Calculated properties

Ga2Ti4CO (P-3m1, trigonal); DFT (r2SCAN); C 2p orbital occupancy per atom: 3.3; barycentre of the filled part of the C 2p band referenced to the Fermi energy: -3.53 eV; O 2p orbital occupancy per atom: 4.9; barycentre of the filled part of the O 2p band referenced to the Fermi energy: -7.92 eV
CuC4N2H4Cl2 (C2/m, monoclinic), (20-1) slab, terminated by 2 H over 2 C; r2SCAN+rVV10; surface energy γ: 0.2 J/m2
CuCeS2 (P2_1/c, monoclinic), T = 300 K; DFT (r2SCAN); lattice thermal conductivity along the a axis within a single 100 nm grain: 0.81 W/m-K; lattice thermal conductivity along the b axis within a single 100 nm grain: 0.96 W/m-K; phonon thermal conductivity in the c direction inside one 100 nm grain: 0.90 W/m-K
CdCu2SiSe2S2 (Fmm2, orthorhombic), n-type carriers; HSE06 + SOC; Seebeck coefficient (1e+18 cm⁻³ doping, 900 K): -433 μV/K; Seebeck coefficient (1e+19 cm⁻³ doping, 900 K): -242 μV/K; Seebeck coefficient (1e+20 cm⁻³ doping, 900 K): -100 μV/K
NiSc2La (P4/mmm, tetragonal), (110) slab, film thickness 9.2 Å; hybrid DFT (HSE06); DOS near EF (about ±0.2 eV): 0.762 states/eV per atom
SnZnOx glass (Sn:Zn = 70:30); r2SCAN+rVV10 (remark: a learned potential made the glass; this method failed its lab check; its conductivities tend to be low); κAF(100 K): 0.449 W/m-K; κAF(150 K): 0.596 W/m-K; κAF(200 K): 0.698 W/m-K; κAF(250 K): 0.768 W/m-K; κAF(400 K): 0.877 W/m-K; κAF(500 K): 0.910 W/m-K
InB2AlP4 (Pm); DFT (r2SCAN); mass density: 3.482 g/cc; mean distance to the closest neighbouring atom: 2.104 Å; a: 6.226 Å; b-axis length: 3.596 Å; c-axis length: 6.458 Å; conventional-cell β: 108.7 °
Si3O6S (P2_1, monoclinic), (101) slab; DFT (r2SCAN) (remark: may be polar); surface energy γ: 1.3 J/m2
metatelluric acid (P2_1/c, monoclinic); r2SCAN+rVV10; hull distance: 0.0 meV/atom; cohesive energy of the solid: 3.71 eV per atom; mass density: 4.87 g/cc; formation energy with SOC: -1.042 eV per atom
fcc ruthenium metal; DFT-PBEsol; DOS near EF (about ±0.4 eV): 1.082 states/eV per atom; polycrystalline shear modulus in the Voigt-Reuss-Hill approximation: 198.2 GPa; Hill Young's modulus EH: 498.7 GPa; second-order elastic constant C11: 520.4 GPa; second-order elastic constant C12: 256.0 GPa; second-order elastic constant C44: 259.9 GPa; vs experimental value: Ru (hcp, P63/mmc): shear modulus = 173 GPa, Young's modulus = 422 GPa
Pnma YAlO3(001) deposited on Pm-3m LaAlO3(110); r2SCAN+rVV10 with HSE06 band edges; VBM of YAlO3 relative to LaAlO3: -0.0622 eV; CBM of YAlO3 relative to LaAlO3: 2.42 eV
InScS3 (Cmc2_1, orthorhombic), Mg on the In site; r2SCAN+rVV10 with HSE06 band edges; ZPL (e⁻ capture at q = 0): 2.43 eV; E_rel (e⁻ capture at q = 0): 0.49 eV; average phonon energy ⟨ħω⟩ for electron trapping at a defect of charge 0: 32 meV; lower bound on the Huang–Rhys factor S for electron capture in charge state 0: 15.6; classical barrier for electron capture by multiphonon emission at a center of charge 0: 1.91 eV; emission peak energy for radiative electron capture in charge state 0: 1.94 eV
Ga3NiSc3 (C2/m, monoclinic); DFT (r2SCAN); density of states at the Fermi level: 0.49 per eV per atom
β-gallia-structured Ga2O3(100) with a Sn(100) overlayer; r2SCAN+rVV10 (remark: this method failed a lab check: a work of adhesion's change between two substrates); interfacial cleavage energy: 0.41 J/m2; metal–substrate work of adhesion Wa (not exceeding 2σ_metal): 0.41 J/m2; equilibrium wetting angle θeq: 108 °
Co2HfSi2 (I4/mmm), +2% biaxial strain in the (110) plane; DFT (r2SCAN); strain along the (110) plane normal: -1.026 %
ZnNiMg2 (Imm2, orthorhombic); DFT (r2SCAN); average Bader volume per Mg atom: 6.3 Å^3; average Bader volume per Ni atom: 25.9 Å^3; average Bader volume per Zn atom: 23.9 Å^3